When Au3Cu (Pmmn) is calculated with PBEsol, the volume of the conventional unit cell (Z = 2) is 125.8 Å³ and the volume per atom is 15.73 Å³.
We ran PBEsol on Hf3SiO8 (P-43m) and found that its volume of the conventional unit cell is 122.7 Å³ and its number of formula units Z is 1.
When Rh2AgZn3 (P4/mmm, no. 123) is calculated with r²SCAN, the volume of the conventional unit cell (6 atoms) is 84.00 Å³.
We ran SevenNet-l3i5 (machine-learned potential) on ZnCu2SiS4 (Pmn21) and found that its volume of the conventional unit cell is 293.4 Å³ and its number of formula units Z is 2.
We ran LDA on MgSiAs2 (magnesium silicon arsenide) (Pna21, no. 33) and found that its volume of the conventional unit cell (Z = 4) is 368.0 Å³ and its volume per atom is 23.00 Å³.
We ran PBEsol on Ga7P6As (R3m, no. 160) and found that its volume of the conventional unit cell (hexagonal axes) is 859.2 Å³, its number of atoms in the cell is 42 and its volume per atom is 20.46 Å³.
When PbCl4 (lead(IV) chloride) (C2/c, no. 15) is calculated with PBE, the volume of the conventional unit cell is 875.2 Å³, the number of atoms in the cell is 20 and the volume per atom is 43.76 Å³.
We ran MACE-MPA-0 (machine-learned potential) on Pt6Al7InSi (P1) and found that its volume of the conventional unit cell (15 atoms) is 247.2 Å³ and its volume per atom is 16.48 Å³.
We ran PBE+D3 on luzonite-type InGa3As4 and found that its volume of the conventional unit cell is 197.1 Å³, its number of formula units Z is 1 and its volume per atom is 24.63 Å³.
We ran HSE06 on Mg2ScTaO6 (R3, no. 146) and found that its volume of the conventional unit cell (hexagonal axes) is 328.5 Å³ and its number of formula units Z is 3.
When Ge2Bi2Se5 (P-3m1, no. 164) is calculated with rev-vdW-DF2, the volume of the conventional unit cell is 235.0 Å³ and the number of atoms in the cell is 9.
We ran r2SCAN+SOC on ordered La3Tl2Al0.5Ga0.5 (C2/m, no. 12) and found that its volume of the conventional unit cell is 719.6 Å³ and its number of atoms in the cell is 24.